Sc<sub>3</sub>GeS<sub>2</sub> (Immm, No. 71) was studied in r2SCAN, harmonic, where its highest phonon frequency calculated with r2SCAN equals 296 cm-1, its min. cell-doubling phonon freq. (r2SCAN, imaginary as negative) equals 86 cm-1, its upper bound over lower bound of the lowest forbidden phonon frequency range (DFT-r2SCAN, 1 if there is none) equals 1, its r2SCAN rms vibrational amplitude of Ge per Cartesian direction at 0 K equals 0.038 Å, its centroid of the Ge-projected phonon DOS calculated with r2SCAN equals 189 cm-1 and its r²SCAN average force constant of germanium equals 172 N/m.

Within r2SCAN, harmonic, Sc<sub>2</sub>GeN (P6<sub>3</sub>/mmc, No. 194) is found to have a highest phonon frequency calculated with r2SCAN of 517 cm-1, a min. cell-doubling phonon freq. (r2SCAN, imaginary as negative) of 53 cm-1, an upper bound over lower bound of the lowest forbidden phonon frequency range (DFT-r2SCAN, 1 if there is none) of 1.19, a r2SCAN rms vibrational amplitude of Ge per Cartesian direction at 0 K of 0.0493 Å, a centroid of the Ge-projected phonon DOS calculated with r2SCAN of 125 cm-1 and a r²SCAN average force constant of germanium of 90 N/m.